ZrMoO$_{5}$ (P2$_{1}$/c) by r²SCAN+rVV10 => volume of the conventional unit cell 338.2 Å³, number of atoms in the cell 28
Mg$_{2}$CdHgSe$_{4}$ (I$\bar{4}$2m) by r²SCAN => volume of the conventional unit cell (16 atoms) 442.6 Å³
ZnV$_{2}$O$_{4}$ (I4$_{1}$/a) by r²SCAN+U => volume of the conventional unit cell 297.6 Å³, number of formula units Z 4
Hg$_{2}$SO$_{4}$ (P2/c) by r²SCAN+D4 => volume of the conventional unit cell 232.7 Å³, number of atoms in the cell 14